Simulation summary

DFT-LDA predicts that AuAgCd<sub>2</sub> (Fm-3m, No. 225) has a unit cell volume of 279.7 Å³ and a number of atoms in the cell of 16. r2SCAN meta-GGA gives Hf<sub>2</sub>Nb<sub>4</sub>CN<sub>5</sub> (P3m1, No. 156) a volume of the unit cell of 133.9 Å³ and a number of formula units Z of 1. r2SCAN meta-GGA predicts that Al8Si15As9 (P-4m2) has a unit cell volume of 688.3 Å³, a number of atoms in the cell of 32 and a volume per atom of 21.51 Å³. SCAN predicts that AlBP<sub>2</sub> (R3m, No. 160) has a cell volume (hexagonal axes, Z = 3) of 190.8 Å³. r2SCAN meta-GGA gives GdYGe2 (Amm2) a cell volume of 184.5 Å³, a number of formula units Z of 2 and a volume per atom of 23.06 Å³. HSE06+D3 gives Sc<sub>2</sub>O<sub>2</sub>ClF (Pmmn, No. 59) a unit cell volume (Z = 2) of 175.3 Å³. MACE-MPA-0 (machine-learned potential) predicts that SrZn<sub>2</sub>P<sub>2</sub> (I4/mmm, No. 139) has a unit cell volume (Z = 2) of 208.4 Å³. r2SCAN meta-GGA predicts that Tl<sub>3</sub>PS<sub>4</sub> (Pnma, No. 62) has a conventional cell volume (32 atoms) of 887.7 Å³.